A free-standing 2D crystal of ISbZn (space group Cmcm, #63) (1L nanosheet) was studied in PET-OMAD-S+D3(BJ) (machine-learned potential), where its cleavage energy E_cl equals 0.39 J m⁻².

A free-standing 2D crystal of MoSSe (space group Pnnm, #58) (1L nanosheet) was studied in r2SCAN+D3(BJ), where its cleavage energy E_cl equals 0.45 J m⁻².

A free-standing 2D crystal of HfSbSe4 (space group C2/m, #12) (1L nanosheet) was studied in optB88-vdW, where its cleavage energy E_cl equals 0.36 J m⁻².

Within r2SCAN+D3(BJ), a free-standing 2D crystal of Br6Li2U (space group P-31c, #163) (number of layers: 2) (remark: not the ground state; doubtful: the reference from which the result counts may be unsound) is found to have a cleavage energy E_cl of 0.13 J m⁻².

A free-standing 2D crystal of Ge2PtS2Te2 (space group C2/m, #12) (number of layers: 2) was studied in r2SCAN+D3(BJ), where its cleavage energy E_cl equals 0.40 J m⁻².

A free-standing 2D crystal of S3Se3TiZr2 (space group Cm, #8) (1L nanosheet) was studied in rVV10, where its cleavage energy E_cl equals 0.38 J m⁻².

A free-standing 2D crystal of AlCdCl4 (space group P-1, #2) (number of layers: 2) was studied in HSE06+D3, where its cleavage energy E_cl equals 0.11 J m⁻².

Within rVV10, a sheet of Zr2S3Se (space group C2/m) (1 layer) is found to have a cleavage energy E_cl of 0.33 J m⁻².

A sheet of Te2Se (space group R3m) (2 layers) was studied in LDA, where its cleavage energy E_cl equals 0.33 J m⁻².

A free-standing 2D crystal of Bi2CaS4 (space group R-3m, #166) (number of layers: 2) was studied in rVV10, where its cleavage energy E_cl equals 0.36 J m⁻².

A sheet of NdBr3 (space group Cmcm) (1 layer) was studied in r2SCAN+D3(BJ) (remark: doubtful: the reference from which the result counts may be unsound), where its cleavage energy E_cl equals 0.19 J m⁻².

Within SCAN+rVV10, a free-standing 2D crystal of Cl2HTl (space group P2_1/m, #11) (1L nanosheet) is found to have a cleavage energy E_cl of 0.13 J m⁻².

Within rVV10, a free-standing 2D crystal of ISi2Te2 (space group P-1, #2) (number of layers: 2) is found to have a cleavage energy E_cl of 0.27 J m⁻².

Within r2SCAN+D3(BJ)-ATM, a free-standing 2D crystal of Cu2HfSe3 (space group P2_1/m, #11) (number of layers: 2) is found to have a cleavage energy E_cl of 0.31 J m⁻².

Within rVV10, a free-standing 2D crystal of F8Sn2Zr (space group C2/m, #12) (1L nanosheet) is found to have a cleavage energy E_cl of 0.32 J m⁻².

Within rVV10, a free-standing 2D crystal of GaS2 (space group P-1, #2) (1L nanosheet) is found to have a cleavage energy E_cl of 0.33 J m⁻².